formula & space group & functional & volume of the unit cell (hexagonal axes, Z = 9) [Å³] \\
\hline
Ca$_{3}$Pd$_{2}$ & R$\bar{3}$, no. 148 & r2SCAN & 1164 \\